First-principles data

r2SCAN meta-GGA run on monoclinic SmGd₃Al₄O₁₂ (#6) finished: average Bader volume of Sm = 14.1 Å³, average Bader volume of Gd = 13.5 Å³, average Bader volume of Al = 3.1 Å³, average Bader volume of O = 11.7 Å³
r2SCAN meta-GGA run on hexagonal ScAg₃Al₂ (#194) finished: average Bader volume of Sc = 11.7 Å³, average Bader volume of Ag = 22.2 Å³, average Bader volume of Al = 13.4 Å³
r2SCAN meta-GGA run on orthorhombic Cu₆Au₅Sb (#71) finished: average Bader volume of Cu = 11.3 Å³, average Bader volume of Au = 18.6 Å³, average Bader volume of Sb = 19.4 Å³
r2SCAN+rVV10 run on monoclinic SrPuO₂(TeO₃)₂ (#12) finished: average Bader volume of Sr = 17.2 Å³, average Bader volume of Pu = 14.2 Å³, average Bader volume of Te = 18.6 Å³, average Bader volume of O = 15.3 Å³
r2SCAN meta-GGA run on orthorhombic magnesium hafnate (#63) finished: average Bader volume of Mg = 5.6 Å³, average Bader volume of Hf = 9.7 Å³, average Bader volume of O = 14.5 Å³
r2SCAN+U run on monoclinic Na₂Ni₂PtO₆ (#12) finished: average Bader volume of Na = 8.0 Å³, average Bader volume of Ni = 7.9 Å³, average Bader volume of Pt = 12.8 Å³, average Bader volume of O = 13.1 Å³
r2SCAN meta-GGA run on rhombohedral AgPdSe₂ (#166) finished: average Bader volume of Ag = 18.9 Å³, average Bader volume of Pd = 16.0 Å³, average Bader volume of Se = 21.7 Å³
r2SCAN+rVV10 run on triclinic C₁₄H₁₂F₃NO₄ (#2) finished: average Bader volume of C = 8.6 Å³, average Bader volume of H = 6.4 Å³, average Bader volume of O = 14.5 Å³, average Bader volume of N = 15.9 Å³, average Bader volume of F = 15.2 Å³
r2SCAN meta-GGA run on MoOs3 (P63/mmc) finished: average Bader volume of Mo = 11.8 Å³, average Bader volume of Os = 15.2 Å³
r2SCAN+rVV10 run on C12H14N2O4Zn (P-1) finished: average Bader volume of N = 11.8 Å³, average Bader volume of H = 6.3 Å³, average Bader volume of Zn = 10.3 Å³, average Bader volume of C = 9.4 Å³, average Bader volume of O = 15.3 Å³
r2SCAN+rVV10 run on Fr4HgP2 (R-3m) finished: average Bader volume of Fr = 47.0 Å³, average Bader volume of Hg = 34.7 Å³, average Bader volume of P = 43.2 Å³
r2SCAN meta-GGA run on orthorhombic Na₃P₁₁ (#60) finished: average Bader volume of Na = 10.6 Å³, average Bader volume of P = 26.3 Å³
r2SCAN+U run on triclinic Sr₅La₃Mn₄W₄O₂₄ (#1) finished: average Bader volume of Sr = 15.9 Å³, average Bader volume of La = 17.9 Å³, average Bader volume of Mn = 9.5 Å³, average Bader volume of W = 9.2 Å³, average Bader volume of O = 13.1 Å³
r2SCAN meta-GGA run on orthorhombic Ca₃Cu₃Ga₈ (#71) finished: average Bader volume of Ca = 13.4 Å³, average Bader volume of Cu = 16.2 Å³, average Bader volume of Ga = 20.1 Å³
r2SCAN meta-GGA run on orthorhombic BaCa₇ (#71) finished: average Bader volume of Ba = 46.2 Å³, average Bader volume of Ca = 46.5 Å³
r2SCAN+rVV10 run on SrPtSb (I41md) finished: average Bader volume of Sr = 19.1 Å³, average Bader volume of Pt = 30.4 Å³, average Bader volume of Sb = 29.6 Å³
r2SCAN meta-GGA run on monoclinic Ag₄Au₃Sn₂ (#12) finished: average Bader volume of Ag = 17.1 Å³, average Bader volume of Au = 21.3 Å³, average Bader volume of Sn = 19.7 Å³
r2SCAN+rVV10 run on monoclinic C₁₃H₁₄ClNO₂S₂ (#4) finished: average Bader volume of C = 9.3 Å³, average Bader volume of H = 6.2 Å³, average Bader volume of O = 16.7 Å³, average Bader volume of N = 10.6 Å³, average Bader volume of S = 29.6 Å³, average Bader volume of Cl = 32.8 Å³
r2SCAN meta-GGA run on rhombohedral CaNi₃ (#166) finished: average Bader volume of Ca = 12.4 Å³, average Bader volume of Ni = 14.8 Å³
r2SCAN meta-GGA run on RhIn4 (P4/mmm) finished: average Bader volume of Rh = 21.8 Å³, average Bader volume of In = 24.9 Å³
r2SCAN meta-GGA run on TmHg (Pm-3m) finished: average Bader volume of Tm = 16.9 Å³, average Bader volume of Hg = 31.2 Å³
r2SCAN+rVV10 run on trigonal LiGaThCl₆ (#163) finished: average Bader volume of Li = 3.7 Å³, average Bader volume of Ga = 23.5 Å³, average Bader volume of Th = 20.2 Å³, average Bader volume of Cl = 33.6 Å³
r2SCAN meta-GGA run on monoclinic Ti₃Cu₄Ga₂ (#12) finished: average Bader volume of Ti = 10.9 Å³, average Bader volume of Cu = 14.9 Å³, average Bader volume of Ga = 16.4 Å³
r2SCAN meta-GGA run on NbSn (P213) finished: average Bader volume of Nb = 17.5 Å³, average Bader volume of Sn = 22.8 Å³
r2SCAN+rVV10 run on orthorhombic BaInSb (#62) finished: average Bader volume of Ba = 30.0 Å³, average Bader volume of In = 31.1 Å³, average Bader volume of Sb = 47.3 Å³
r2SCAN+rVV10 run on rhombohedral SrLa₆OsI₁₂ (#148) finished: average Bader volume of Sr = 20.2 Å³, average Bader volume of La = 24.4 Å³, average Bader volume of Os = 39.0 Å³, average Bader volume of I = 52.2 Å³
r2SCAN meta-GGA run on tetragonal MoMn₂Ni₉ (#123) finished: average Bader volume of Mo = 12.8 Å³, average Bader volume of Mn = 10.2 Å³, average Bader volume of Ni = 11.5 Å³
r2SCAN meta-GGA run on tetragonal Na₂LiCuO₂ (#136) finished: average Bader volume of Na = 8.6 Å³, average Bader volume of Li = 3.8 Å³, average Bader volume of Cu = 22.2 Å³, average Bader volume of O = 18.9 Å³
r2SCAN meta-GGA run on cubic ScMgIrCu (#216) finished: average Bader volume of Sc = 10.1 Å³, average Bader volume of Mg = 5.4 Å³, average Bader volume of Ir = 29.8 Å³, average Bader volume of Cu = 18.1 Å³
r2SCAN+U run on tetragonal Mg₃₀ZnCoO₃₂ (#123) finished: average Bader volume of Mg = 4.5 Å³, average Bader volume of Zn = 8.5 Å³, average Bader volume of Co = 8.9 Å³, average Bader volume of O = 13.9 Å³
r2SCAN+U run on monoclinic Ca₂NiTaO₆ (#11) finished: average Bader volume of Ca = 11.3 Å³, average Bader volume of Ni = 7.9 Å³, average Bader volume of Ta = 8.7 Å³, average Bader volume of O = 12.6 Å³
r2SCAN meta-GGA run on CaFe3Si2 (P6/mmm) finished: average Bader volume of Ca = 12.3 Å³, average Bader volume of Fe = 14.4 Å³, average Bader volume of Si = 16.0 Å³